Q: What does HSEsol give for Cu2Mg2Se2S (R3m)?
A: The unit cell volume (hexagonal axes) is 396.7 Å³ and the number of atoms in the cell is 21.

Q: What does r2SCAN give for HfZr2MoC2N2 (Cm)?
A: The unit cell volume (16 atoms) is 197.8 Å³ and the volume per atom is 12.36 Å³.

Task: estimate the r2SCAN result for LiBeGe (F-43m).
Answer: cell volume V 165.8 Å³ and number of formula units Z 4

Q: What does r2SCAN give for Th4P3S (R-3m)?
A: The unit-cell volume (hexagonal axes) is 595.4 Å³ and the number of formula units Z is 3.

Q: What does r2SCAN+rVV10 give for fcc aluminum?
A: The unit cell volume is 63.29 Å³ and the number of atoms in the cell is 4.

Q: What does r2SCAN give for GeSiO4 (P2)?
A: The cell volume V is 235.2 Å³, the number of formula units Z is 3 and the volume per atom is 13.07 Å³.

Q: What does PBE give for KTO (R-3)?
A: The unit cell volume (hexagonal axes, Z = 6) is 469.8 Å³.

Q: What does r2SCAN+rVV10 give for LuTeI (Pmmn)?
A: The unit cell volume (Z = 2) is 217.2 Å³ and the volume per atom is 36.20 Å³.

Q: What does r2SCAN give for beta-SrSi2 (I41/amd)?
A: The cell volume V is 273.2 Å³ and the number of formula units Z is 4.

Q: What does PBEsol give for Ce3ZrO8 (Pm-3m)?
A: The unit cell volume is 150.3 Å³ and the number of atoms in the cell is 12.

Task: estimate the r2SCAN result for trirutile-type Li2MoF6 (P42/mnm).
Answer: volume of the conventional unit cell (18 atoms) 198.5 Å³

Task: estimate the PBEsol result for thortveitite-type In2Ge2O7 (C2/m).
Answer: unit cell volume (22 atoms) 286.5 Å³

Task: estimate the r2SCAN+rVV10 result for Na2Sr3NdCuZn4Si5 (R3m).
Answer: unit cell volume (hexagonal axes, 48 atoms) 1065 Å³ and volume per atom 22.19 Å³

Task: estimate the r2SCAN result for bismuth arsenide (Pnma).
Answer: unit cell volume (Z = 4) 232.6 Å³

Task: estimate the MACE-MPA-0 (machine-learned potential) result for FePt2Ni2 (R-3m).
Answer: unit cell volume (hexagonal axes, 15 atoms) 201.1 Å³

Task: estimate the PBEsol result for CdHgZn3S5 (R3m).
Answer: unit cell volume (hexagonal axes) 644.2 Å³ and number of formula units Z 3